Simulation summary

Q: What does r²SCAN+U give for Ba6La2Fe4O15 (Cc, monoclinic)?
A: The volume of the conventional unit cell is 1751 Å³, the number of formula units Z is 4 and the volume per atom is 16.21 Å³.

Q: What does r2SCAN give for Hf2VN4 (P63/mmc, hexagonal)?
A: The unit cell volume is 162.3 Å³, the number of atoms in the cell is 14 and the volume per atom is 11.59 Å³.

Q: What does MS0 give for Hf2TaC3 (P-3m1, trigonal)?
A: The unit cell volume is 70.95 Å³ and the number of formula units Z is 1.

Q: What does SevenNet-0 (machine-learned potential) give for V2MoSn (Ama2, orthorhombic)?
A: The conventional cell volume (16 atoms) is 252.4 Å³.

Q: What does GFN1-xTB (tight binding) give for B4N3P (P-6m2) (remark: doubtful: it relaxed to a cell whose proportions differ from the given one's by over 8%)?
A: The unit cell volume is 83.99 Å³ and the number of atoms in the cell is 8.

Q: What does r2SCAN give for Ti3VC4 (Cmmm, orthorhombic)?
A: The cell volume V is 156.6 Å³ and the number of formula units Z is 2.

Task: estimate the PBEsol result for MoPd5 (Cmmm).
Answer: cell volume (12 atoms) 174.9 Å³

Q: What does PET-OMAD-S+D3(BJ) (machine-learned potential) give for Cd8SSe7 (Pm)?
A: The unit cell volume (16 atoms) is 429.3 Å³.